Computed values

We ran r2SCAN+SOC on C₁₄H₁₄CdN₄O₄ (Iba2) and found that its r2SCAN-calculated gap including spin-orbit effects is 3.07 eV.
We ran HSE on Ta on Sn's site next to a vacancy of Sn in rutile SnO2 (P42/mnm) (remark: Ta_Sn–v_Sn can rearrange into a lower defect; v_Sn(-4) may not be converged; v_Sn can rearrange into a lower defect) and found that its Eb (Ta(Sn)⁺ + Vac(Sn)⁴⁻ ⇌ (Ta(Sn)-Vac(Sn))³⁻, > 0 is attractive) is 3.01 eV.
When Mn3FeAs2 (Ibam) is calculated with r²SCAN, the magnetic moment per atom is 0.00 μB/atom.
When Cd₄Te₃Se (P-43m) is calculated with HSE06+SOC, the intrinsic Seebeck coefficient at 600 K with DOS scattering is -976 μV K⁻¹ and the intrinsic Seebeck coefficient at 900 K with DOS scattering is -650 μV K⁻¹.
When Cu (100) grown on InF₃ (10-14), fit 2 is calculated with r2SCAN+rVV10, the smallest cross-interface atomic separation is 2.01 Å and the interface dipole is -2.68 eV.
We ran r2SCAN+rVV10 on AgTaWO₆ (Ima2) and found that its crystallographic density Dx is 6.85 g/cm³, its ΔE vs. competing phases is 63 meV/atom and its atomization energy per atom is 6.32 eV per atom.
We ran r²SCAN on Sn₃SbF₉ (Pbcm) and found that its electron effective mass m* is 1.00 m_e.
We ran r2SCAN+SOC on Cs₃MnO₄ (Imm2) and found that its magnetocrystalline anisotropy energy per unit volume is 0.0061 MJ/m³, its E_MCA is 0.0072 meV per magnetic atom and its net spin magnetization is 0.12 T.
We ran r2SCAN+SOC on Ir2Rh7 (P-31m) (remark: doubtful: it includes the strain energy of another functional's geometry) and found that its formation energy from the elements is -0.02 eV per atom.
We ran r²SCAN on Ta₆IrSn (Pm-3) and found that its number of electrons in occupied 5p states per Sn atom is 2.9 and its barycentre of the filled part of the Sn 5p band referenced to the Fermi energy is -4.17 eV.
When La₆SnP₄ (Cmcm) is calculated with r2SCAN+rVV10, the formation energy relative to the convex hull is 2 meV/atom, the atomization energy per atom is 5.45 eV per atom, the crystallographic density Dx is 5.40 g/cm³ and the SOC-corrected formation energy is -1.546 eV per atom.
When SrCo2(AsO4)2 (R-3) is calculated with r2SCAN+U, the principal EFG component Vzz at the Sr site is 2.86 ×10²¹ V/m², the EFG asymmetry (Sr) is 0.00, the magnitude of CQ(Sr) is 21.1 MHz, the highest zero-field quadrupole resonance frequency of the Sr nuclei is 3.51 MHz, the principal EFG component Vzz at the Co site is 10.5 ×10²¹ V/m² and the EFG asymmetry (Co) is 0.00.